{"formula": "YCsGeCl6", "sg": "No. 149", "xc": "r2SCAN+rVV10 shifted to the HSE06 gap", "ordinary index no at 589 nm (E ⊥ c)": 1.81, "refractive index n in the crystallographic c direction at λ = 589 nm": 1.77}